DFT (LDA) run on Sr3Fe2O6 [I4/mmm] finished: conventional cell volume (22 atoms) = 276.4 Å³
DFT-r2SCAN run on hcp gallium finished: cell volume V (2 atoms) = 35.98 Å³, volume per atom = 17.99 Å³
r2SCAN+rVV10 run on aluminum zirconium sulfide Al2ZrS5 [#15] finished: cell volume V = 1297 Å³, number of formula units Z = 8, volume per atom = 20.27 Å³
optB86b-vdW run on boron nitride [#187] finished: conventional cell volume (4 atoms) = 35.30 Å³
DFT-PBEsol run on Co-Ni compound Co2Ni7 [#162] finished: cell volume V (9 atoms) = 93.50 Å³, volume per atom = 10.39 Å³
vdW-DF-C09 run on strontium silver selenide SrAg2Se2 [#164] finished: volume of the conventional unit cell = 120.7 Å³, number of formula units Z = 1
WC run on gallium aluminum antimonide GaAl2Sb3 [#20] finished: cell volume = 707.4 Å³, number of formula units Z = 4
DFT-r2SCAN run on NaC2Se2 [C2/m] finished: cell volume (20 atoms) = 501.3 Å³
optB88-vdW run on MgCd2HgSSe3 [Pm] finished: cell volume (8 atoms) = 224.4 Å³, volume per atom = 28.05 Å³
DFT (LDA) run on Zr-Pd-Hg compound ZrPdHg2 [#123] finished: unit cell volume = 74.73 Å³, number of atoms in the cell = 4, volume per atom = 18.68 Å³
DFT-r2SCAN run on Ba-Au-Al compound Ba3Au2Al3 [#63] finished: volume of the unit cell = 949.4 Å³, number of atoms in the cell = 32, volume per atom = 29.67 Å³
DFT-r2SCAN run on C3GaGeNSi2 [#6] finished: conventional cell volume (8 atoms) = 87.27 Å³